Simulation summary

Compound  Symmetry  Theory  Result
cesium hexafluorobromate (CsBrF6)  R-3m  r2SCAN+D4  unit-cell volume (hexagonal axes, Z = 3) 440.9 Å³
TaVSe5  Pm  PET-MAD-S 1.6+D3(BJ) (machine-learned potential)  unit-cell volume 188.1 Å³; number of formula units Z 1; volume per atom 26.87 Å³
Co2GaAl  P4/mmm  DFT-PBE  unit-cell volume 47.48 Å³; number of formula units Z 1
NaICl2  P6_3/mmc  DFT-HSE06  unit-cell volume (Z = 2) 265.1 Å³
CoNi3Si8  Cmmm  WC  unit-cell volume 310.5 Å³; number of atoms in the cell 24
Y3NbO7  Cmmm  DFT-r2SCAN  unit-cell volume (Z = 2) 295.5 Å³
ordered Mg0.5Zn0.5SnO2  I4mm  PBE+D3  unit-cell volume 278.9 Å³; number of atoms in the cell 16
BiGaSeO6  P312  optB86b-vdW  unit-cell volume (Z = 1) 110.1 Å³; volume per atom 12.23 Å³